First-principles data

| Compound | Symmetry | Theory | Remark | Result |
|---|---|---|---|---|
| Y5HfN6 | C2/m | r2SCAN+rVV10 | - | magnetic moment 0.00 μB per formula unit |
| FePb2Sb | I4/mmm | r2SCAN+rVV10 | the magnetic order is undecided | magnetic moment per formula unit 0.00 μB |
| SmPt2Si2 | P4/nmm | r2SCAN | 4f moments left out | net magnetic moment 0.00 μB/formula unit |
| Li6Mn3Sn5O16 | P1 | r2SCAN+U | - | total spin moment 0.00 μB per formula unit |
| ThCr2Si2-type TlCo2S2 | - | PBE | - | magnetic moment 1.78 μB/formula unit |
| Co3NiF4Br4 | Cm | r2SCAN+rVV10 | another spin order may be lower | magnetic moment 11.00 μB/formula unit |
| KNa2CeCl8 | P2/m | r2SCAN+rVV10 | - | magnetic moment per formula unit 0.00 μB |
| CrFe2Ni9 | P4/mmm | HSE06 | - | total magnetic moment per formula unit 16.91 μB |